DFT results

r2SCAN run on CaLaPt2P2 (space group P-3m1, no. 164) finished: shear modulus of elasticity = 47.5 GPa, Young's modulus (Y) = 124 GPa, Poisson ratio = 0.31, mass density = 8.51 g/cm3, bulk modulus B = 102 GPa, A^U = 0.56
r2SCAN run on MoFeNi6 (space group P4/mmm, no. 123) finished: shear modulus of elasticity = 96.2 GPa, Young's modulus (Y) = 253 GPa, Poisson ratio = 0.32, mass density = 9.30 g/cm3, bulk modulus B = 228 GPa, A^U = 0.58
HSE06 run on GaP (space group F-43m), N migration by the vacancy mechanism, zinc-blende, on P's site, paired with a vacancy of P, charge -1 finished: 3D migration barrier = 2.38 eV, highest transition state energy for dopant hopping = 2.33 eV
SevenNet-l3i5 (machine-learned potential) run on Zr2ZnSi (space group Amm2), neutral Si vacancy, 28-atom cell, from the pure elements finished: ΔEf = 3.0 eV
HSE06, with r2SCAN's spin-orbit correction run on perite (PbBiO2Cl) finished: calculated photodiode Eg = 2.89 eV
r2SCAN run on L10 NiCu (space group P4/mmm) finished: absorptive part of the interband relative permittivity at 3 eV = 11, absorptive part of the interband relative permittivity at 5 eV = 5.3
r2SCAN + spin-orbit coupling run on MnNi2 (space group Cmcm, no. 63) finished: spin magnetization = 1.67 T
r2SCAN+rVV10 with HSE06 band edges run on CaGa4O7(20-1) on top of TiS2(0001) finished: VBM of the film relative to the substrate = -0.658 eV, CBM of the film relative to the substrate = 3.21 eV
r2SCAN+U+rVV10 run on MnF4 (space group P21/c, no. 14), at 300 K finished: third-order anharmonic force in classically sampled thermal configurations as a percent of the harmonic force = 16, 4ph percentage of the scattering rate of heat-carrying modes = 19, coherences' conductivity κC as a percentage of total lattice thermal conductivity = 10
r2SCAN+rVV10 run on SiO2(100) (P41212) on BaMgF4(010) finished: d_min (film–substrate) = 1.60 angstrom
r2SCAN run on YRu2SiC (space group Cmcm, no. 63) finished: bare plasma frequency ωpl = 3.39 eV, Fermi-surface rms average of vF = 3.86 ×10⁵ m/s, ρ0λ product = 17.6 ×10⁻¹⁶ Ω m², plasma frequency along the direction where it is lowest = 2.83 eV, ωp,max = 3.87 eV, ρ0λ along the best axis = 13.6 ×10⁻¹⁶ Ω m²
r2SCAN run on Sc4SnSiC2 (space group P-6m2, no. 187) finished: absorptive part of the interband relative permittivity at 0.5 eV = 6.7, absorptive part of the interband relative permittivity at 0.75 eV = 3.5, absorptive part of the interband relative permittivity at 1 eV = 4.6, absorptive part of the interband relative permittivity at 1.25 eV = 16, absorptive part of the interband relative permittivity at 1.5 eV = 24, absorptive part of the interband relative permittivity at 2 eV = 18
HSE06 run on SrCaMgSbP (space group Cmc21), (100) surface, ending in SrCaMgSbP over SrCaMgSbP, from the bulk band edges finished: CBM depth below vacuum = 2.5 eV
r2SCAN+U run on Sr2FeAsO6 (space group Fm-3m, no. 225), at 300 K finished: wavenumber below which vibrational modes carry 50% of the heat current = 110 cm⁻¹, wavenumber below which vibrational modes carry 90% of the heat current = 260 cm⁻¹
optB88-vdW run on chalcopyrite ZnSiSb2 finished: calculated minimum direct band gap = 0.643 eV
r2SCAN + spin-orbit coupling run on CaAg2PdF6 (space group C2/m, no. 12) (remark: The undoped crystal's own electrons and holes change the coefficient by 10 μV/K or more up to 10¹⁸ per cm³ at 900 K, and the second set's often at heavier doping and lower temperature too. Those values hang on the gap, and on giving electrons and holes the same relaxation time. r2SCAN usually makes a gap too narrow. HSE06 gives these bands a gap of 3.35 eV; The holes are so heavy that they may hop rather than move in bands, which the calculation assumes) finished: intrinsic thermopower at 900 K with a scattering rate proportional to the density of states = 694 uV/K